## C8H4As2 (space group P21/c, #14)
r2SCAN+D3(BJ) results
calculated smallest direct gap: 1.689 eV

## PbCdTe2 (space group P3m1, #156)
r2SCAN+rVV10 results
calculated smallest direct gap: 1.272 eV

## AuH4WNS4 (space group I-4, #82)
HSE06+D3(BJ) results
calculated smallest direct gap: 2.553 eV

## Ga2AlP2As (space group Imm2, #44), +3% biaxial strain in the (010) plane, other dimensions held
HSE12 results
calculated smallest direct gap: 2.338 eV